Simulation summary

compound & space group & theory & result \\
\hline
calcium hafnate & No. 99 & HSE06 & optical dielectric constant 3.67; refr. index 1.92; Δn 0.026; normal-incidence reflectance below the band gap 0.099; α$_{e}$ 7.78 Å³ per formula unit \\
ZnCdMg$_{2}$Se$_{4}$ & No. 121 & r²SCAN and r²SCAN+rVV10 & optical dielectric constant 5.22; ionic dielectric constant 2.79; refr. index 2.28; Δn 0.033; normal-incidence reflectance below the band gap 0.153; α$_{e}$ 28.6 Å³ per formula unit \\
yttrium oxytungstate & No. 13 & r²SCAN & optical dielectric constant 4.48; ionic dielectric constant 15.4; refr. index 2.12; Δn 0.098; normal-incidence reflectance below the band gap 0.128; α$_{e}$ 14.4 Å³ per formula unit \\
RhPtCa$_{2}$O$_{6}$ & No. 12 & HSE06 & optical dielectric constant 6.68; refr. index 2.58; Δn 0.759; normal-incidence reflectance below the band gap 0.195; α$_{e}$ 17.6 Å³ per formula unit \\
Sn$_{3}$In$_{4}$O$_{12}$ & No. 2 & r²SCAN & optical dielectric constant 4.40; ionic dielectric constant 12.4; refr. index 2.10; Δn 0.007; normal-incidence reflectance below the band gap 0.126; α$_{e}$ 29.4 Å³ per formula unit \\
SrGe3Se4 & R3m & B3LYP & optical dielectric constant 8.37; lowest zone-centre optical mode frequency 47 cm⁻¹; maximum zone-center phonon frequency with LO-TO splitting 214 cm⁻¹ \\
PtAg$_{2}$F$_{6}$ & No. 148 & r²SCAN and r²SCAN+rVV10 & optical dielectric constant 3.19; ionic dielectric constant 2.89; refr. index 1.79; Δn 0.142; normal-incidence reflectance below the band gap 0.079; α$_{e}$ 12.3 Å³ per formula unit \\
ScFe$_{2}$F$_{9}$ & No. 164 & r²SCAN+U and HSE06 & optical dielectric constant 2.26; ionic dielectric constant 5.56; refr. index 1.50; Δn 0.002; normal-incidence reflectance below the band gap 0.040; α$_{e}$ 12.7 Å³ per formula unit \\
Ba2SnTe2S2 & P21/m & HSE06 & optical dielectric constant 5.95; refr. index 2.44; Δn 0.240; normal-incidence reflectance below the band gap 0.175; α$_{e}$ 34.6 Å³ per formula unit \\
In(IO3)3 & R-3 & r²SCAN and r²SCAN+rVV10 & optical dielectric constant 3.94; ionic dielectric constant 7.94; refr. index 1.98; Δn 0.121; normal-incidence reflectance below the band gap 0.109; α$_{e}$ 22.6 Å³ per formula unit \\
BeZnTe$_{2}$ & No. 26 & r²SCAN and r²SCAN+rVV10 & optical dielectric constant 7.28; ionic dielectric constant 1.86; refr. index 2.70; Δn 0.047; normal-incidence reflectance below the band gap 0.211; α$_{e}$ 16.3 Å³ per formula unit \\
Bi$_{2}$CeLi$_{3}$ & No. 164 & HSE06 & optical dielectric constant 14.2; refr. index 3.77; Δn 0.019; normal-incidence reflectance below the band gap 0.338; α$_{e}$ 28.3 Å³ per formula unit \\
PbB$_{5}$O$_{7}$F$_{3}$ & No. 36 & HSE06 & optical dielectric constant 2.58; refr. index 1.60; Δn 0.135; normal-incidence reflectance below the band gap 0.054; α$_{e}$ 14.6 Å³ per formula unit \\
Sm3Sb5O12 & I-43m & r²SCAN & optical dielectric constant 4.58; ionic dielectric constant 14.3; refr. index 2.14; Δn 0.000; normal-incidence reflectance below the band gap 0.132; α$_{e}$ 42.5 Å³ per formula unit \\
1T-platinum(IV) sulfide & No. 164 & HSE06 & optical dielectric constant 12.9; refr. index 3.59; Δn 1.142; normal-incidence reflectance below the band gap 0.319; α$_{e}$ 10.7 Å³ per formula unit \\
AlGeO$_{3}$ & No. 162 & HSE06 & optical dielectric constant 3.21; refr. index 1.79; Δn 0.079; normal-incidence reflectance below the band gap 0.080; α$_{e}$ 5.89 Å³ per formula unit \\